TiSn2O4 in P42/mbc, tetragonal by r2SCAN + spin-orbit coupling (remark: The undoped crystal's own electrons and holes change the coefficient by 10 μV/K or more up to 10¹⁸ per cm³ at 900 K, and the second set's often at heavier doping and lower temperature too. Those values hang on the gap, and on giving electrons and holes the same relaxation time. r2SCAN usually makes a gap too narrow) -> undoped Seebeck coefficient with scattering by density of states (600 K) 224 μV/K, undoped Seebeck coefficient with scattering by density of states (900 K) 193 μV/K
Cu2ZnSiTe3S in Cm, monoclinic by r2SCAN + spin-orbit coupling (remark: The undoped crystal's own electrons and holes change the coefficient by 10 μV/K or more up to 10¹⁸ per cm³ at 600 K and up to 10¹⁹ at 900 K, and the second set's often at heavier doping and lower temperature too. Those values, of which some even have their sign reversed, hang on the gap, and on giving electrons and holes the same relaxation time. r2SCAN usually makes a gap too narrow. HSE06 gives these bands a gap of 1.02 eV) -> undoped Seebeck coefficient with scattering by density of states (300 K) -470 μV/K, undoped Seebeck coefficient with scattering by density of states (600 K) -339 μV/K, undoped Seebeck coefficient with scattering by density of states (900 K) -263 μV/K
HfZrSeS5 in Pm, monoclinic by r2SCAN + spin-orbit coupling (remark: The undoped crystal's own electrons and holes change the coefficient by 10 μV/K or more up to 10¹⁸ per cm³ at 900 K, and the second set's often at heavier doping and lower temperature too. Those values hang on the gap, and on giving electrons and holes the same relaxation time. r2SCAN usually makes a gap too narrow. HSE06 gives these bands a gap of 1.76 eV) -> undoped Seebeck coefficient with scattering by density of states (600 K) -484 μV/K, undoped Seebeck coefficient with scattering by density of states (900 K) -395 μV/K
Cu2ZnSiTe2S2 in C2, monoclinic by HSE06 + spin-orbit coupling -> undoped Seebeck coefficient with scattering by density of states (900 K) -855 μV/K
ordered W0.75Mo0.25S2 in P-6m2, hexagonal by HSE06 + spin-orbit coupling -> undoped Seebeck coefficient with scattering by density of states (600 K) 206 μV/K, undoped Seebeck coefficient with scattering by density of states (900 K) 262 μV/K
Cu2CdGeSe2S2 in C2, monoclinic by HSE06 + spin-orbit coupling -> undoped Seebeck coefficient with scattering by density of states (600 K) -988 μV/K, undoped Seebeck coefficient with scattering by density of states (900 K) -654 μV/K
wurtzite CdTe in P63mc, hexagonal by r2SCAN + spin-orbit coupling (remark: The undoped crystal's own electrons and holes change the coefficient by 10 μV/K or more up to 10¹⁸ per cm³ at 900 K, and the second set's often at heavier doping and lower temperature too. Those values hang on the gap, and on giving electrons and holes the same relaxation time. r2SCAN usually makes a gap too narrow. HSE06 gives these bands a gap of 1.32 eV) -> undoped Seebeck coefficient with scattering by density of states (600 K) -848 μV/K, undoped Seebeck coefficient with scattering by density of states (900 K) -564 μV/K
ZnSc2Se4 in Fd-3m, cubic by r2SCAN + spin-orbit coupling (remark: The undoped crystal's own electrons and holes change the coefficient by 10 μV/K or more up to 10¹⁸ per cm³ at 600 K and up to 10¹⁹ at 900 K, and the second set's often at heavier doping and lower temperature too. Those values, of which some even have their sign reversed, hang on the gap, and on giving electrons and holes the same relaxation time. r2SCAN usually makes a gap too narrow. HSE06 gives these bands a gap of 0.85 eV) -> undoped Seebeck coefficient with scattering by density of states (300 K) -603 μV/K, undoped Seebeck coefficient with scattering by density of states (600 K) -324 μV/K, undoped Seebeck coefficient with scattering by density of states (900 K) -230 μV/K
Mg2Ir5AlB2 in P4/mbm, tetragonal by r2SCAN + spin-orbit coupling (remark: The undoped crystal's own electrons and holes change the coefficient by 10 μV/K or more up to 10²¹ per cm³ at 300 K, up to 10²¹ at 600 K and up to 10²¹ at 900 K, and the second set's often at heavier doping and lower temperature too. Those values hang on the overlap, and on giving electrons and holes the same relaxation time. r2SCAN can close a real gap) -> undoped Seebeck coefficient with scattering by density of states (300 K) 0 μV/K, undoped Seebeck coefficient with scattering by density of states (600 K) -6 μV/K, undoped Seebeck coefficient with scattering by density of states (900 K) -15 μV/K
ordered Hg0.25Zn0.75S in Pmn21, orthorhombic by r2SCAN + spin-orbit coupling -> undoped Seebeck coefficient with scattering by density of states (900 K) -973 μV/K
Li2Sb in P-62c, hexagonal by HSE06 + spin-orbit coupling -> undoped Seebeck coefficient with scattering by density of states (300 K) -38 μV/K, undoped Seebeck coefficient with scattering by density of states (600 K) -88 μV/K, undoped Seebeck coefficient with scattering by density of states (900 K) -96 μV/K
SrZnBi2 in I4/mmm, tetragonal by HSE06 + spin-orbit coupling -> undoped Seebeck coefficient with scattering by density of states (300 K) 29 μV/K, undoped Seebeck coefficient with scattering by density of states (600 K) -13 μV/K, undoped Seebeck coefficient with scattering by density of states (900 K) -38 μV/K